First-principles data

Ir2BeSi (space group Fm-3m) | DFT-PBE | conventional cell volume (16 atoms) 193.0 Å³ | volume per atom 12.06 Å³
NbSSe (space group R3m) | PBE+D3(BJ) | conventional cell volume (hexagonal axes, Z = 3) 176.5 Å³
Sc4Ni6SnGe3 (space group Pm) | DFT-PBEsol | conventional cell volume (14 atoms) 209.6 Å³ | volume per atom 14.97 Å³
Zr3TiSi4 (space group Pm) | DFT-PBEsol | conventional cell volume (8 atoms) 133.3 Å³